{"compound": "monoclinic SbS2", "space_group": "P2_1", "method": "HSE06 hybrid DFT", "theoretical direct gap Eg^dir [eV]": 1.82, "theoretical E_gap with SO coupling [eV]": 1.67, "theoretical lowest direct energy gap with spin–orbit effects [eV]": 1.70}
{"compound": "orthorhombic Ba2BiSbS5", "space_group": "Cmc2_1", "method": "HSE06 hybrid DFT", "theoretical direct gap Eg^dir [eV]": 1.34, "theoretical E_gap with SO coupling [eV]": 0.26, "theoretical lowest direct energy gap with spin–orbit effects [eV]": 1.19}
{"compound": "orthorhombic MgV3O7", "space_group": "Pnma", "method": "r²SCAN+U", "theoretical direct gap Eg^dir [eV]": 2.23}
{"compound": "orthorhombic SrVSi2O7", "space_group": "Cmcm", "method": "HSE06 hybrid DFT", "theoretical direct gap Eg^dir [eV]": 4.55}